Simulation summary

palmierite-type Ba3Nb2O8 | HSE | calculated lowest direct bandgap: 6.22 eV
Ti3Nb3Au (space group P-1, No. 2) | r²SCAN | closest Ti–Nb contact distance: 2.70 Å | shortest Ti–Ti bond length: 2.71 Å | shortest Nb–Nb bond length: 2.73 Å | closest Ti–Au contact distance: 2.73 Å
Rh3GeB (space group P4/mbm, No. 127) | r²SCAN | real part of the relative permittivity at 633 nm: 4.6 | Im(ε) at 633 nm: 24
monolayer antimonene on Au(111) | r2SCAN+rVV10 | work per unit area to rigidly separate the interface: 1.015 J/m² | out-of-plane spacing between the 2D layer and the electrode: 2.552 Å | work function Φ of the contact: 5.189 eV | shift of the vacuum level caused by the 2D overlayer: -0.894 eV
YPdPtAu (space group Pmmm, No. 47) | r²SCAN | L*: 81 | a* (CIELAB colour): -1 | CIELAB yellow-blue coordinate b*: 0.00 | C*ab: 1
Ta6RhAu (space group Pm-3, No. 200) | r²SCAN | EFG Vzz (Ta): 13.9 ×10²¹ V/m² | η of the EFG at Ta: 0.87 | magnitude of CQ(Ta): 1066 MHz | highest ν_NQR(Ta): 210 MHz | EFG Vzz (Rh): 0.00 ×10²¹ V/m² | EFG Vzz (Au): 0.00 ×10²¹ V/m²
Ag3Mo3O9(AsO4) (space group P-1, No. 2) | r2SCAN shifted to the HSE06 gap | lowest photon energy with direct absorption coefficient α_dir ≥ 1 μm⁻¹: 2.85 eV | calculated energy difference ΔE (absorption onset minus band gap): 0.04 eV | lowest photon energy with direct absorption coefficient α_dir ≥ 10 μm⁻¹: 3.23 eV | direct contribution to the absorption coefficient at 589 nm: 0.00 per μm | maximum theoretical PV efficiency for a 0.5-micrometer-thick absorber (direct absorption only): 6.2 %
K2SeBr6 (space group P4/mnc, No. 128) | r2SCAN+rVV10 | theoretical density: 3.83 g/cm3
KNa4CuO2Se (space group P4/mmm), Sb substituting for Se, 1 in 4 | LDA+U (remark: doubtful) | total magnetization of the cell: 0.333 μ_B | maximum local spin moment: 0.195 μ_B
Zr3Ni2Rh2As4 (space group Pm, No. 6) | r²SCAN | calculated VBM–CBM gap: 0.00 eV
Rb3K5Cl8 (space group R-3m) | r2SCAN+rVV10 | E above hull: 6 meV per atom | cohesive energy Ec: 3.38 eV atom⁻¹ | theoretical density: 2.38 g/cm3
Mg3PtAu (space group Fmmm, No. 69) | r²SCAN | L*: 87 | a* (CIELAB colour): 0.00 | CIELAB yellow-blue coordinate b*: 2 | C*ab: 2